First-principles data

ZnBeS2 (Pca2_1) was studied in hybrid DFT (HSE06), where its volume of the unit cell equals 540.2 Å³ and its number of formula units Z equals 8. Within rigid-ion Morse (force field), CaZnO2 (P-4m2) (remark: doubtful: it relaxed to a cell whose proportions differ from the given one's by over 8%) is found to have a volume of the conventional unit cell (Z = 1) of 50.53 Å³ and a volume per atom of 12.63 Å³. Within DFT (r2SCAN), ScTi3O6 (R3) is found to have a volume of the conventional unit cell (hexagonal axes) of 323.7 Å³ and a number of formula units Z of 3. Ti3Se4 (C2/m) was studied in DFT (r2SCAN), where its unit-cell volume (14 atoms) equals 285.9 Å³.